Calculated properties

## orthorhombic ScNiP in Pnma
HSE06 + spin-orbit coupling results
undoped carriers of each sign (300 K): 2.1e+19 per cm³
undoped carriers of each sign (600 K): 5.8e+19 per cm³
undoped carriers of each sign (900 K): 1.2e+20 per cm³

## tetragonal AgCuCdGeSe4 in I-4
HSE06 + spin-orbit coupling results
undoped carriers of each sign (600 K): 7.7e+15 per cm³
undoped carriers of each sign (900 K): 2e+17 per cm³

## SnSbBS4 in P21
r2SCAN + spin-orbit coupling results
undoped carriers of each sign (900 K): 2.8e+15 per cm³

## tetragonal Ga4GeSb2Se in I-42m
r2SCAN + spin-orbit coupling results
remark: The undoped crystal's own electrons and holes change the coefficient by 10 μV/K or more up to 10¹⁹ per cm³ at 600 K and up to 10¹⁹ at 900 K, and the second set's often at heavier doping and lower temperature too. Those values, of which some even have their sign reversed, hang on the gap, and on giving electrons and holes the same relaxation time. r2SCAN usually makes a gap too narrow. HSE06 gives these bands a gap of 0.58 eV
undoped carriers of each sign (300 K): 2.3e+16 per cm³
undoped carriers of each sign (600 K): 1.1e+18 per cm³
undoped carriers of each sign (900 K): 5.7e+18 per cm³

## Ir6Sn5B2 in P-62m
r2SCAN + spin-orbit coupling results
remark: The undoped crystal's own electrons and holes change the coefficient by 10 μV/K or more up to 10²¹ per cm³ at 300 K, up to 10²¹ at 600 K and up to 10²¹ at 900 K, and the second set's often at heavier doping and lower temperature too. Those values, of which some even have their sign reversed, hang on the overlap, and on giving electrons and holes the same relaxation time. r2SCAN can close a real gap. HSE06 gives these bands no gap
undoped carriers of each sign (300 K): 8.2e+20 per cm³
undoped carriers of each sign (600 K): 9.1e+20 per cm³
undoped carriers of each sign (900 K): 1.1e+21 per cm³

## tetragonal ReNCl4 in I4
HSE06 + spin-orbit coupling results
undoped carriers of each sign (900 K): 7.8e+15 per cm³

## Cu2AuAsSe4 in I-42m
r2SCAN + spin-orbit coupling results
remark: The undoped crystal's own electrons and holes change the coefficient by 10 μV/K or more up to 10²¹ per cm³ at 300 K, up to 10²¹ at 600 K and up to 10²¹ at 900 K, and the second set's often at heavier doping and lower temperature too. Those values hang on the overlap, and on giving electrons and holes the same relaxation time. r2SCAN can close a real gap
undoped carriers of each sign (300 K): 3e+20 per cm³
undoped carriers of each sign (600 K): 3.8e+20 per cm³
undoped carriers of each sign (900 K): 5.2e+20 per cm³

## rhombohedral YInSe2 in R-3m
r2SCAN + spin-orbit coupling results
remark: The undoped crystal's own electrons and holes change the coefficient by 10 μV/K or more up to 10¹⁸ per cm³ at 900 K, and the second set's often at heavier doping and lower temperature too. Those values hang on the gap, and on giving electrons and holes the same relaxation time. r2SCAN usually makes a gap too narrow. HSE06 gives these bands a gap of 1.15 eV
undoped carriers of each sign (600 K): 1.3e+16 per cm³
undoped carriers of each sign (900 K): 4.1e+17 per cm³

## triclinic Y6NiBr10 in P-1
r2SCAN + spin-orbit coupling results
remark: The undoped crystal's own electrons and holes change the coefficient by 10 μV/K or more up to 10¹⁹ per cm³ at 600 K and up to 10²⁰ at 900 K, and the second set's often at heavier doping and lower temperature too. Those values, of which some even have their sign reversed, hang on the gap, and on giving electrons and holes the same relaxation time. r2SCAN usually makes a gap too narrow. HSE06 gives these bands a gap of 0.86 eV
undoped carriers of each sign (300 K): 7.7e+14 per cm³
undoped carriers of each sign (600 K): 8.4e+17 per cm³
undoped carriers of each sign (900 K): 1.2e+19 per cm³

## ullmannite-type BiIrSe
HSE06 + spin-orbit coupling results
undoped carriers of each sign (600 K): 6.2e+15 per cm³
undoped carriers of each sign (900 K): 3.7e+17 per cm³

## chalcopyrite AgGaSe2
r2SCAN + spin-orbit coupling results
remark: The undoped crystal's own electrons and holes change the coefficient by 10 μV/K or more up to 10¹⁸ per cm³ at 900 K, and the second set's often at heavier doping and lower temperature too. Those values hang on the gap, and on giving electrons and holes the same relaxation time. r2SCAN usually makes a gap too narrow. HSE06 gives these bands a gap of 1.37 eV
undoped carriers of each sign (600 K): 5.7e+15 per cm³
undoped carriers of each sign (900 K): 1.8e+17 per cm³

## double perovskite Ba2ZnUO6
r2SCAN + spin-orbit coupling results
undoped carriers of each sign (900 K): 1e+17 per cm³